Crystal	Symmetry	Functional	Photon energy hν at the 1 per micron onset of direct absorption [eV]	Theoretical blueshift of the absorption onset from the bandgap [eV]	Photon energy hν at the 10 per micron onset of direct absorption [eV]	Direct absorption coefficient at 589 nm [per μm]	Ideal solar cell efficiency η (thickness L = 0.5 μm, direct absorption) [%]
orthorhombic Ra2OCl2	Ibam, #72	r2SCAN+rVV10 shifted to the HSE06 gap	4.49	0.23	5.92	0.00	0.0
triclinic V3P2O8	P-1, #2	r2SCAN+U shifted to the HSE06 gap	3.49	0.23	5.58	0.00	1.1